DFT results

Calculations on V6Fe5Co in Immm with r2SCAN yield a Co local moment of -1.33 Bohr magnetons.
Calculations on Sr12Pd6In in Im-3, #204 with r2SCAN yield a Sr local moment of 0.03 Bohr magnetons, a Pd local moment of 0.04 Bohr magnetons and an In local moment of 0.18 Bohr magnetons.
With r2SCAN, we obtain for Ni4Pt5 in I4/mmm, #139 a Ni local moment of 0.99 Bohr magnetons.
With r²SCAN+rVV10, we obtain for C10H18N2NiO8 in P2_1/c, #14 a Ni local moment of 1.68 Bohr magnetons.
Calculations on Fe3RhPt4 in Pmma, #51 with r2SCAN yield a Rh local moment of 0.67 Bohr magnetons.
With r²SCAN+U+rVV10, we obtain for Mn3SBr7 in P3, #143 a Mn local moment of 4.01 Bohr magnetons and a S local moment of -0.41 Bohr magnetons.
Calculations on Na3UNp2N6 in C2/m, #12 with r2SCAN yield a U local moment of 0.20 Bohr magnetons and a Np local moment of 2.26 Bohr magnetons.
Calculations on Ca2ScIrO6 in C2/m, #12 with r2SCAN yield an Ir local moment of 0.84 Bohr magnetons.
Calculations on NiRh4 in I4/m, #87 with r2SCAN yield a Ni local moment of 0.88 Bohr magnetons and a Rh local moment of 0.24 Bohr magnetons.
Calculations on V2FeAl in I4/mmm, #139 with r2SCAN yield a Fe local moment of 2.46 Bohr magnetons.
Calculations on Fe2OsBr8 in C2/m, #12 with r²SCAN+U+rVV10 yield a Fe local moment of 3.48 Bohr magnetons and an Os local moment of -1.20 Bohr magnetons.
Calculations on CaLaCrSnO6 in Pc, #7 with r²SCAN+U yield a Cr local moment of 2.43 Bohr magnetons.
With r²SCAN+U+rVV10, we obtain for RbMnFe2Cl8 in C2/m, #12 a Mn local moment of -4.41 Bohr magnetons and a Fe local moment of 3.69 Bohr magnetons.
Calculations on hexagonal dirubidium hexafluoromanganate with r²SCAN+U yield a Mn local moment of 2.50 Bohr magnetons.
Calculations on Ba2ThUS6 in P2_1/c, #14 with r²SCAN+rVV10 yield a U local moment of 1.90 Bohr magnetons.
With r²SCAN+rVV10, we obtain for Y5AlBi2 in Pnma, #62 an Al local moment of -0.07 Bohr magnetons and a Bi local moment of -0.03 Bohr magnetons.
Calculations on Tl2U2TiSe6 in C2/m, #12 with r²SCAN+rVV10 yield a U local moment of 2.30 Bohr magnetons and a Ti local moment of 0.93 Bohr magnetons.
With r2SCAN, we obtain for CrCoP2 in Pmn2_1, #31 a Cr local moment of 1.99 Bohr magnetons and a Co local moment of 0.11 Bohr magnetons.
Calculations on Cr3Ga in Fm-3m, #225 with r2SCAN yield a Ga local moment of -0.04 Bohr magnetons.
Calculations on NiPt5 in C2/m, #12 with r2SCAN yield a Ni local moment of 1.25 Bohr magnetons.
With r2SCAN, we obtain for Cr3AlC2 in P63/mmc an Al local moment of -0.08 Bohr magnetons and a C local moment of -0.06 Bohr magnetons.
With r²SCAN+U, we obtain for SrCoSeO6 in C2, #5 a Co local moment of 0.89 Bohr magnetons.
Calculations on Rb3Ba2US6 in C2/m, #12 with r²SCAN+rVV10 yield a U local moment of 1.21 Bohr magnetons.
With r2SCAN, we obtain for Ti6CrFe5 in Immm, #71 a Cr local moment of 2.40 Bohr magnetons.
With r2SCAN, we obtain for CuMgP4O12 in C2/c, #15 a Cu local moment of 0.76 Bohr magnetons.
With r2SCAN, we obtain for eta-Mo6Fe6C a Mo local moment of -0.08 Bohr magnetons.
With r2SCAN, we obtain for Fe5ZnGa2 in I4/mmm a Zn local moment of -0.06 Bohr magnetons and a Ga local moment of -0.14 Bohr magnetons.
With r2SCAN, we obtain for SrBiUO2 in I4mm, #107 a Bi local moment of -0.06 Bohr magnetons, a U local moment of 1.55 Bohr magnetons and an O local moment of -0.05 Bohr magnetons.
Calculations on Sr2FeTiO6 in P4/mmm, #123 with r²SCAN+U yield a Fe local moment of 3.48 Bohr magnetons.
With r²SCAN+U, we obtain for TlWF6 in P-1, #2 a W local moment of 0.44 Bohr magnetons.
With r2SCAN, we obtain for C14 Ta2Ni3Si a Ta local moment of 0.45 Bohr magnetons and a Ni local moment of 0.57 Bohr magnetons.
Calculations on CuMg30VO32 in Pmmm, #47 with r²SCAN+U yield a V local moment of 1.52 Bohr magnetons.